| compound | symmetry | case | method | result |
|---|---|---|---|---|
| NaCl-type PrBi | - | CB electrons | DFT-HSE06 | maximum power factor per unit relaxation time (PF/τ) at 300 K 1.1 ×10¹⁰ W/(m K² s); maximum power factor per unit relaxation time (PF/τ) at 600 K 4.3 ×10¹⁰ W/(m K² s); maximum power factor per unit relaxation time (PF/τ) at 900 K 9.3 ×10¹⁰ W/(m K² s) |
| monoclinic YPt3Si2 | C2/m | - | DFT-r2SCAN | average net Bader charge per Y atom 1.85 e; average net Bader charge per Pt atom -1.26 e; average net Bader charge per Si atom 0.97 e |
| tetragonal CaNiGeSi2 | I4mm | - | DFT-r2SCAN | magnitude of the Ni quadrupole coupling constant 6.24 MHz; Ni NQR frequency ν_NQR (highest line) 3.12 MHz; principal component of the electric field gradient at the germanium site -7.55 ×10²¹ V/m²; Ge-site field-gradient asymmetry parameter 0.00; magnitude of the Ge quadrupole coupling constant 35.8 MHz; Ge NQR frequency ν_NQR (highest line) 5.96 MHz |
| monoclinic Ba2Ag2HfSe5 | C2/m | - | r2SCAN+rVV10 | average net Bader charge per Ag atom 0.28 e; average net Bader charge per Ba atom 1.43 e; average net Bader charge per Hf atom 2.11 e; average net Bader charge per Se atom -1.11 e |